DFT results

olivine magnesium orthosilicate; r2SCAN; unit cell volume (Z = 4): 287.6 Å³; volume per atom: 10.27 Å³
Cu3Au-type Ni3Mn; MEAM (force field); unit cell volume (4 atoms): 45.16 Å³
Ca2AgZn2P3 (P63/mmc); r2SCAN; volume of the conventional unit cell: 319.0 Å³; number of atoms in the cell: 16; volume per atom: 19.94 Å³
CsRbKAuPb3Sn (Pc); r2SCAN; cell volume (Z = 2): 650.6 Å³
Cd3HgZn2TeSe5 (Cm); HSEsol; cell volume: 647.3 Å³; number of atoms in the cell: 24
CuGaSSe (I212121); PBE; cell volume V: 337.0 Å³; number of formula units Z: 4
PbCd(SeO4)2 (P321); r2SCAN; unit cell volume (12 atoms): 188.0 Å³; volume per atom: 15.67 Å³
VCo4H5 (I4/m); PBEsol; unit cell volume (20 atoms): 123.8 Å³
PbGe3 (P3m1); r2SCAN; volume of the unit cell: 108.5 Å³; number of atoms in the cell: 4; volume per atom: 27.12 Å³
SrIrRh2In4 (C2/m); r2SCAN; unit cell volume (16 atoms): 344.8 Å³
NaZr2VF11 (C2/m); r2SCAN+U; unit cell volume (Z = 2): 435.0 Å³
Ba2Bi3 (Immm); PET-OMat-S (machine-learned potential); volume of the conventional unit cell (10 atoms): 398.0 Å³